Computed values

r²SCAN+rVV10 predicts that TiW2 in Fd-3m has a unit-cell volume of 408.8 Å³ and a number of atoms in the cell of 24.
r²SCAN+D3(BJ) gives TaNb2Te6H3 in Cm, #8 a unit-cell volume (24 atoms) of 489.7 Å³ and a volume per atom of 20.40 Å³.
GGA-PBEsol gives ZrLiSiAs in P4/nmm, #129 a cell volume V (8 atoms) of 130.7 Å³ and a volume per atom of 16.33 Å³.
PET-OMAD-S (machine-learned potential) predicts that the calcium magnesium bismuth hydride CaMgBiH in P4/nmm, #129 has a unit-cell volume of 170.1 Å³ and a number of formula units Z of 2.
HISS predicts that the Fe-In compound Fe5In in Cmmm, #65 (remark: doubtful) has a volume of the conventional unit cell (12 atoms) of 176.3 Å³.
optPBE-vdW gives Ge2SSe in R3m, #160 a unit-cell volume (hexagonal axes) of 302.0 Å³, a number of formula units Z of 3 and a volume per atom of 25.17 Å³.
r²SCAN+rVV10 gives the yttrium molybdenum nitride YMo4N5 in P4/mmm, #123 a volume of the conventional unit cell of 116.8 Å³, a number of atoms in the cell of 10 and a volume per atom of 11.68 Å³.
r2SCAN meta-GGA gives the La-Ni-Zn compound LaNiZn4 in P-6m2, #187 a conventional cell volume (6 atoms) of 101.6 Å³.